Simulation summary

r²SCAN run on YZnSn2 (space group P4/mmm) finished: permittivity at 633 nm (ε1) = -13, permittivity at 633 nm (ε2) = 19